Computed values

According to r2SCAN with spin–orbit coupling, holes in C2H6N4NaO4P (C2/c, monoclinic) (remark: The holes are so heavy that they may hop rather than move in bands, which the calculation assumes) has a Seebeck coefficient α for a doping density of 1e+18/cm³ at 600 K of 763 μV K⁻¹, a Seebeck coefficient α for a doping density of 1e+19/cm³ at 600 K of 564 μV K⁻¹, a Seebeck coefficient α for a doping density of 1e+20/cm³ at 600 K of 365 μV K⁻¹ and a Seebeck coefficient α for a doping density of 1e+21/cm³ at 600 K of 160 μV K⁻¹. At the r2SCAN with spin–orbit coupling level, holes in WBaTeO5F2 (P2_1/c, monoclinic) shows a Seebeck coefficient α for a doping density of 1e+18/cm³ at 600 K of 691 μV K⁻¹, a Seebeck coefficient α for a doping density of 1e+19/cm³ at 600 K of 493 μV K⁻¹, a Seebeck coefficient α for a doping density of 1e+20/cm³ at 600 K of 295 μV K⁻¹ and a Seebeck coefficient α for a doping density of 1e+21/cm³ at 600 K of 104 μV K⁻¹. At the r2SCAN with spin–orbit coupling level, holes in Ag5InF8 (C2/m) (remark: The undoped crystal's own electrons and holes change the coefficient by 10 μV/K or more up to 10¹⁸ per cm³ at 600 K and up to 10²⁰ at 900 K, and the second set's often at heavier doping and lower temperature too. Those values, of which some even have their sign reversed, hang on the gap, and on giving electrons and holes the same relaxation time. r2SCAN usually makes a gap too narrow. HSE06 gives these bands a gap of 2.23 eV; The holes are so heavy that they may hop rather than move in bands, which the calculation assumes) shows a Seebeck coefficient α for a doping density of 1e+18/cm³ at 600 K of 364 μV K⁻¹, a Seebeck coefficient α for a doping density of 1e+19/cm³ at 600 K of 614 μV K⁻¹, a Seebeck coefficient α for a doping density of 1e+20/cm³ at 600 K of 422 μV K⁻¹ and a Seebeck coefficient α for a doping density of 1e+21/cm³ at 600 K of 226 μV K⁻¹. At the r2SCAN with spin–orbit coupling level, electrons in Sn4RuMg (I4/mcm, tetragonal) (remark: The undoped crystal's own electrons and holes change the coefficient by 10 μV/K or more up to 10²¹ per cm³ at 300 K, up to 10²¹ at 600 K and up to 10²¹ at 900 K, and the second set's often at heavier doping and lower temperature too. Those values hang on the overlap, and on giving electrons and holes the same relaxation time. HSE06 gives these bands no gap) shows a Seebeck coefficient α for a doping density of 1e+18/cm³ at 600 K of -2 μV K⁻¹, a Seebeck coefficient α for a doping density of 1e+19/cm³ at 600 K of -2 μV K⁻¹, a Seebeck coefficient α for a doping density of 1e+20/cm³ at 600 K of -5 μV K⁻¹ and a Seebeck coefficient α for a doping density of 1e+21/cm³ at 600 K of -25 μV K⁻¹.